Calculated properties

When Sc3Pd2Al2Ga2 in Pm, monoclinic is calculated with DFT-HSE06, the unit-cell volume is 159.1 Å³ and the number of formula units Z is 1.

We ran BLYP on orthorhombic Ag8GeS6 (remark: it relaxed far from the starting structure) and found that its cell volume V is 1385 Å³, its number of atoms in the cell is 60 and its volume per atom is 23.09 Å³.

When K4MnNp3O12 in Im-3m is calculated with DFT-r2SCAN, the conventional cell volume is 595.2 Å³ and the number of formula units Z is 2.

We ran DFT-r2SCAN on Sr2ScO3 in Immm, orthorhombic and found that its cell volume V (12 atoms) is 176.0 Å³ and its volume per atom is 14.67 Å³.

When CsAgTe in I4/mmm is calculated with DFT-r2SCAN, the cell volume is 1278 Å³, the number of formula units Z is 8 and the volume per atom is 53.26 Å³.

We ran DFT-PBEsol on YPd2Sn2 in P4/nmm and found that its volume of the conventional unit cell (Z = 2) is 211.5 Å³.

When Al3P2As in P3m1, trigonal is calculated with DFT-PBE, the cell volume is 131.7 Å³, the number of atoms in the cell is 6 and the volume per atom is 21.95 Å³.

We ran DFT-r2SCAN on WMn2Ga in Fm-3m, cubic (remark: doubtful) and found that its unit-cell volume (16 atoms) is 226.9 Å³ and its volume per atom is 14.18 Å³.

When sphalerite-type CdTe is calculated with DFT-r2SCAN, the volume of the conventional unit cell (Z = 4) is 282.1 Å³.

When Cd4SnS5 in I4/mmm, tetragonal is calculated with DFT-PBEsol, the unit cell volume is 407.8 Å³ and the number of formula units Z is 2.

We ran DFT-HSE06 on Co5Ni7 in Cmmm, orthorhombic and found that its unit-cell volume (24 atoms) is 272.1 Å³.

When CaFI in P4/nmm is calculated with PET-MAD-S 1.6 (machine-learned potential), the volume of the unit cell is 149.1 Å³ and the number of atoms in the cell is 6.

When PtAlTe4 in C2/m is calculated with r2SCAN+rVV10, the volume of the conventional unit cell is 313.8 Å³ and the number of formula units Z is 2.

We ran DFT-PBE on Mo2C in Pbcn and found that its volume of the conventional unit cell (Z = 4) is 149.8 Å³.

When Au2SbP2 in C2/m, monoclinic is calculated with DFT-r2SCAN, the unit cell volume is 430.6 Å³ and the number of atoms in the cell is 20.

When NbIrCo in P6_3/mmc, hexagonal is calculated with DFT-r2SCAN, the cell volume (6 atoms) is 82.98 Å³.

When SnGe2Si9 in Cm is calculated with DFT-r2SCAN, the cell volume is 518.3 Å³, the number of formula units Z is 2 and the volume per atom is 21.60 Å³.

We ran r2SCAN+D3(BJ)-ATM on Sr4AsBiO in I4mm, tetragonal and found that its unit cell volume (Z = 2) is 412.9 Å³.

When Pb2ZrTiO6 in P4mm, tetragonal is calculated with DFT (LDA), the unit-cell volume (10 atoms) is 130.4 Å³.

We ran PET-MAD-S 1.6 (machine-learned potential) on Fr4MgP2 in R-3m, rhombohedral and found that its volume of the conventional unit cell (hexagonal axes, 21 atoms) is 984.2 Å³ and its volume per atom is 46.86 Å³.

We ran DFT-PBEsol on VCo3 in I4/mmm, tetragonal and found that its cell volume (Z = 2) is 85.54 Å³.

We ran DFT-PBEsol on CdGePAs in I212121 and found that its volume of the conventional unit cell (16 atoms) is 376.7 Å³.

When black P in Cmce is calculated with SCAN+rVV10, the cell volume V (8 atoms) is 157.0 Å³.

When Ti3GaC in Cmcm, orthorhombic is calculated with HISS, the cell volume is 274.5 Å³ and the number of formula units Z is 4.

When SeCl4 in C2/c is calculated with BLYP (remark: it relaxed far from the starting structure), the volume of the conventional unit cell is 9391 Å³ and the number of formula units Z is 16.

We ran vdW-DF3-opt2 on Y2VAsO8 in I-4, tetragonal and found that its volume of the conventional unit cell is 283.7 Å³, its number of atoms in the cell is 24 and its volume per atom is 11.82 Å³.

We ran PET-OMAD-S (machine-learned potential) on MgSnS2 in P4/nmm, tetragonal (remark: doubtful: it relaxed to a cell whose proportions differ from the given one's by over 8%) and found that its conventional cell volume is 335.3 Å³ and its number of formula units Z is 4.

We ran DFT-r2SCAN on BaCuIn6 in P4/mmm, tetragonal and found that its unit-cell volume (8 atoms) is 211.7 Å³ and its volume per atom is 26.46 Å³.

When SiSbH in P3m1, trigonal is calculated with SevenNet-0+D3(BJ) (machine-learned potential), the cell volume (3 atoms) is 68.96 Å³.

We ran DFT-r2SCAN on C40 CrSi2 in P6_222, hexagonal and found that its conventional cell volume (9 atoms) is 104.3 Å³ and its volume per atom is 11.59 Å³.

We ran DFT-PBEsol on Hf11ZrFe2Ni2 in Amm2 and found that its unit cell volume (32 atoms) is 581.1 Å³.

We ran DFT-r2SCAN on WAl3 in I4/mmm and found that its unit-cell volume is 119.2 Å³ and its number of formula units Z is 2.